| Compound | Space group | Theory | Refractive index in HSE06 | Birefringence in HSE06 | measured |
|---|---|---|---|---|---|
| HP-Bi2O3 | P31c | HSE06, on the structure from r2SCANh, of the electrons alone, at long wavelengths | 2.439 | 0.038 | Bi2O3 (monoclinic, P21/c): refractive index 2.45 (at 589 nm, only one index listed) |